Simulation summary

We ran r2SCAN+rVV10 on HfScNSe2 in R-3m (without spin polarization) and found that its formation energy is -1.9 eV/atom.
We ran r2SCAN+rVV10+SOC on PdLa2Ca (001) in Pnma (film thickness 9.6 Å) (remark: doubtful: it includes the strain energy of another functional's geometry) and found that its surface energy is 0.9 J/m2.
When Ni4Rh in I4/m is calculated with r2SCAN, the largest atomic moment is 0.88 μB, the magnetisation is 0.82 T, the size of the spin polarisation at Fermi level is 74 % and the lead of parallel spins over the best other order is 88 meV per magnetic atom.
When Mg4GaNbO8 in F-43m is calculated with PBEsol, the formation energy is -2.7 eV/atom.
We ran r2SCAN on ZnCaOS in P6_3mc and found that its percent change of axes for 1 percent of volume (a) is 0.28 and its percent change of axes for 1 percent of volume (c) is 0.43.
When BiBa3As in P2_1/c is calculated with r2SCAN+rVV10, the mean Bader basin volume (Ba) is 32.7 Å³, the mean Bader basin volume (Bi) is 61.7 Å³ and the mean Bader basin volume (As) is 47.7 Å³.
When Co5TiAs in P4/mmm is calculated with PBEsol, the volume is 12 Å³/atom.
We ran r2SCAN+rVV10 on InCs3Br6 in P4_2/m and found that its band centre from the valence band top (filled shells, Br 4p) is -0.99 eV.